Simulation summary

Crystal; Symmetry; Theory; Remark; Nv*K* (electrons, HSE06); me* (HSE06, lightest direction) [m_0]; Maximum eigenvalue of the electron effective mass tensor at the HSE06 level [m_0]; Smallest HSE06 direct gap between the first and second conduction bands near the band edge [eV]; Assured Fermi surface complexity factor for electrons from HSE06; Assured m*_DOS,e (HSE06) [m_0]
NdAgO2; R-3m; HSE; without spin-orbit coupling; 1; 0.41; 0.84; 2.69; 1; 0.64
ZnInPS; R3m; HSE; -; 0.9; 0.16; 0.18; 1.21; 0.9; 0.16